First-principles data

crystal & space group & system & theory & intrinsic (phonon-limited) resistivity ρ at 300 K [micro-ohm cm] & electron mean free path λ at 300 K (r2SCAN, with any SOC correction) [nm] \\
\hline
Sc$_3$ZnH$_4$ & P4/mmm & spin-orbit: if heavy & phonons alone in r2SCAN, at 300 K & 21.36 & 6.5 \\